r2SCAN+rVV10 run on Li(110) (Im-3m) on CuGaTe2(110) (I-42d) finished: shortest distance across = 2.42 Å, interface dipole = -0.840 eV
DD-PBE0 run on Na4AgCl5 [C2/m] finished: calculated widest gap near the Fermi level = 6.144 eV, calculated gap between filled and empty levels = 6.144 eV
r2SCAN+rVV10 run on La6GeBi2Te3 [No. 12] finished: states at the Fermi level per eV per atom of its element (Te 5s) = 0.003, states at the Fermi level per eV per atom of its element (Te 5p) = 0.056
r2SCAN+rVV10 shifted to the HSE06 gap run on ScAlTe3 [No. 40] finished: refractive index at 589 nm (along a) = 3.58, refractive index at 589 nm (along b) = 3.09, refractive index at 589 nm (along c) = 3.55
SG4 run on Ti4Co [I4/m] finished: density of states within about 0.4 eV of the Fermi level = 1.312 states/eV per atom
r2SCAN and r2SCAN+rVV10 run on La3YS6 [No. 148] finished: highest polar longitudinal frequency = 338 cm-1
r2SCAN+rVV10 with HSE06 band edges run on MgNb2O6(100) (Pbcn)/CdP2(100) (Pna21) interface finished: valence offset (film less substrate) = -3.33 eV, conduction offset (film less substrate) = -0.268 eV
rVV10 run on Nb2WVS8 [No. 25], neutral vacant Nb site (site 2 of 2), 24 atoms per supercell finished: largest spin moment on one atom = 0.198 μB
PBEsol run on Cs3Bi2V2O8(AsO4) [No. 15], (22-1)-oriented surface finished: surface energy = 0.32 J/m2
r2SCAN+rVV10 run on amorphous Ge38S62 (remark: a learned potential made the glass) finished: density = 3.001 g/cm³, Young's modulus = 22.529 GPa, mean coordination = 2.727, mean bond length = 2.255 Å, formation energy = -0.266 eV/atom
HSE06 run on SrAgBiS3 [No. 11] finished: calculated band gap = 1.96 eV
r2SCAN+SOC run on Li3Co4O8 [No. 166] finished: magnetic anisotropy constant = 0.50 MJ/m³, magnetic anisotropy energy = 0.40 meV per magnetic atom
r2SCAN run on La2Ir4Ga3Al [P-4m2] finished: states at the Fermi level per eV per atom of its element (La 5d) = 0.44, states at the Fermi level per eV per atom of its element (La 4f) = 0.063, states at the Fermi level per eV per atom of its element (Ir 5d) = 0.32, states at the Fermi level per eV per atom of its element (Ga 4s) = 0.056, states at the Fermi level per eV per atom of its element (Ga 4p) = 0.27, states at the Fermi level per eV per atom of its element (Al 3p) = 0.36
r2SCAN run on Pd8BiSb2 [P-1] finished: electrons per atom (filled shells, Pd 4d) = 9.4, band centre from the Fermi level (filled shells, Pd 4d) = -2.89 eV, electrons per atom (filled shells, Bi 6s) = 1.7, band centre from the Fermi level (filled shells, Bi 6s) = -11.33 eV, electrons per atom (filled shells, Bi 6p) = 3.1, band centre from the Fermi level (filled shells, Bi 6p) = -3.93 eV
Boltzmann equation in r2SCAN+U run on Mg30ZnCrO32 [No. 123] finished: mean width of the phonons, as a share of their frequency, in r2SCAN+U at 300 K = 1.0 %
r2SCAN run on Ni5Cu6Zn [No. 65] finished: volume = 11.1 Å³/atom